At the DFT (r2SCAN) level, Li3NaO6TeZn (#5) shows a nearest neighbours (Te–O) of 1.93 Å, a nearest neighbours (Li–O) of 2.06 Å, a nearest neighbours (Zn–O) of 2.07 Å and a nearest neighbours (Na–O) of 2.24 Å.

At the DFT (r2SCAN) level, CuGe2NiY (#119) shows a nearest neighbours (Cu–Ge) of 2.38 Å, a nearest neighbours (Ni–Ge) of 2.38 Å and a nearest neighbours (Y–Ge) of 3.11 Å.

At the DFT (r2SCAN) level, CdInMg6 (#187) shows a nearest neighbours (Mg–Cd) of 3.11 Å and a nearest neighbours (Mg–In) of 3.13 Å.

At the r2SCAN+rVV10 level, AgNaSe3U (#63) shows a nearest neighbours (Ag–Se) of 2.57 Å, a nearest neighbours (U–Se) of 2.86 Å and a nearest neighbours (Na–Se) of 3.05 Å.

According to r2SCAN+rVV10, Tl3Cu2SnBr9 (P-3m1) has a nearest neighbours (Cu–Br) of 2.53 Å, a nearest neighbours (Sn–Br) of 2.70 Å and a nearest neighbours (Tl–Br) of 3.40 Å.

According to DFT (r2SCAN), NiS5Y7 (#63) has a nearest neighbours (Y–S) of 2.71 Å and a nearest neighbours (Y–Ni) of 2.79 Å.

According to r2SCAN+U, Ba3NpO6 (C2/m) has a nearest neighbours (Np–O) of 2.07 Å and a nearest neighbours (Ba–O) of 2.60 Å.

According to DFT (r2SCAN), PrDyO2(OH)2 (Pm) has a nearest neighbours (O–H) of 0.96 Å, a nearest neighbours (Dy–O) of 2.28 Å and a nearest neighbours (Pr–O) of 2.36 Å.

At the DFT (r2SCAN) level, Co2La9Sn3 (#164) shows a nearest neighbours (La–Co) of 2.59 Å and a nearest neighbours (La–Sn) of 3.67 Å.

According to r2SCAN+U, CaFe2O4 (Fd-3m) has a nearest neighbours (Fe–O) of 2.06 Å and a nearest neighbours (Ca–O) of 2.18 Å.

At the DFT (r2SCAN) level, BGaLi2O4 (#82) shows a nearest neighbours (B–O) of 1.49 Å, a nearest neighbours (Ga–O) of 1.84 Å and a nearest neighbours (Li–O) of 1.92 Å.

At the DFT (r2SCAN) level, Na3TcO4 (P2/c) shows a nearest neighbours (Tc–O) of 1.88 Å and a nearest neighbours (Na–O) of 2.26 Å.